{"compound": "Hf5N2", "space_group": "C2/c, monoclinic", "method": "r²SCAN+rVV10", "cell volume V [Å³]": 457.2, "number of formula units Z": 4}
{"compound": "BaMnAs", "space_group": "P4/nmm, tetragonal", "method": "r2SCAN", "cell volume [Å³]": 180.4, "number of atoms in the cell": 6, "volume per atom [Å³]": 30.06}